Computed values

At the DFT (r2SCAN) level, Bi4FeS7 (C2/m, monoclinic) (remark: without LO-TO splitting) shows a top zone-centre optical mode of 304 cm-1. At the SOGGA level, Sc2C (P-3m1) (remark: doubtful: it includes the strain energy of another functional's geometry) shows a formation energy per atom of -0.42 eV atom⁻¹. At the DFT (r2SCAN) level, SrLuAgS3 (C2/m) shows a centroid of the occupied S 3p PDOS (E_VBM = 0) of -2.91 eV. According to a dielectric-dependent hybrid+SOC, the SrSnO3/KTa0.75Sb0.25O3 heterojunction, coherently strained to (001)-oriented SrSnO3 has a valence band discontinuity ΔE_v (positive if higher in SrSnO3) of -0.291 eV, a calculated band gap E_g of SrSnO3 of 4.281 eV and a calculated band gap E_g of KTa0.75Sb0.25O3 of 3.977 eV. According to DFT (r2SCAN), PbBeF4 (I41/amd, tetragonal) has a calculated E_g^dir (with SOC) of 5.64 eV. At the WC level, Ag5Sn2 (P4/mmm, tetragonal) shows a near-Fermi-level density of states (DOS, window half-width ≈ 0.2 eV) of 0.321 states/eV per atom. According to DFT (r2SCAN), Nb4VCo5 (P4/mmm) has a density of 8.890 g/cm^3, a mean distance to the closest neighbouring atom of 2.574 Å, a unit-cell parameter a of 2.773 Å, a lattice constant c of 17.43 Å and a mean Co-site bond distance (CN = 12) of 2.674 Å. According to hybrid DFT (HSE06), beta-VO(PO4) has an ion-clamped dielectric constant of 3.68, an index of refraction (n) of 1.92, a birefringence Δn of 0.145, a sub-bandgap reflectance of 0.099 and a clamped-ion polarisability of 9.39 Å³ per formula unit. According to DFT (r2SCAN), Y2NBi (P4/nmm, tetragonal) has a near-Fermi-level density of states (DOS, window half-width ≈ 0.2 eV) of 0.069 states/eV per atom. At the DFT (r2SCAN) level, Si at the Ge position (Si_Ge) (5-fold site) in La3Pd4Ge4 (C2/m, monoclinic) (substitution level 1/12) shows a unit-cell parameter a of 6.102 Å, a b of 25.09 Å, a lattice constant c of 4.261 Å, a mean dopant-site bond length (CN = 5) of 2.449 Å and a ΔV_atom/V_atom of -0.354 %. According to DFT (r2SCAN), Pt8Ga2Si (C2/m, monoclinic) has a 400–700 nm absorption cross section per volume of a sphere in water in the small-particle limit of 15 μm²/μm³ and a 700–1350 nm absorption cross section per volume of a sphere in water in the small-particle limit of 4.4 μm²/μm³. At the DFT (r2SCAN) level, RbLi2(IO3)3 (P21/c, monoclinic) shows a m_h* (∥ a) of 2.9 mₑ, an effective mass of holes in the b direction of 8.7 mₑ and a hole effective mass perpendicular to the ab plane of 34 mₑ. According to r2SCAN+U, Mg3FeCr8O16 (P1, triclinic) has an elastic tensor component C11 of 293 GPa, an elastic tensor component C12 of 139 GPa, an elastic tensor component C13 of 125 GPa, an elastic tensor component C22 of 306 GPa, an elastic tensor component C23 of 126 GPa and an elastic tensor component C33 of 317 GPa. According to r2SCAN+U, Sr4NiO5 (C2/m, monoclinic) (spin-restricted) has a density of 5.31 g/cm^3. At the DFT (r2SCAN) level, MgSnSb2 (I-42d) shows a bulk elastic modulus of 40 GPa. According to AM05, AcCuTeO6 (P312, trigonal) (remark: doubtful: the gap is so narrow that the bands may be inverted) has a hole effective mass m_h* harmonically averaged over directions of 4.509 mₑ.